GdCu2O4 (C2/c)
functional: r2SCAN
mean atomic volume Vat (T = 300 K): 11.23 Å³ per atom
mass density at 300 K: 7.36 g/cm^3
static bulk modulus: 167 GPa
bulk modulus B at 0 K: 163 GPa
bulk modulus B at 300 K: 161 GPa
isobaric heat capacity at 300 K: 138.6 J/(mol K)

C40 niobium digermanide (NbGe2)
functional: r2SCAN
mean atomic volume Vat (T = 300 K): 16.33 Å³ per atom
mass density at 300 K: 8.07 g/cm^3
static bulk modulus: 153 GPa
bulk modulus B at 0 K: 151 GPa
bulk modulus B at 300 K: 147 GPa
isobaric heat capacity at 300 K: 72.3 J/(mol K)
experimental value: density = 8.2 g/cm³ (CrSi2 type, x-ray density)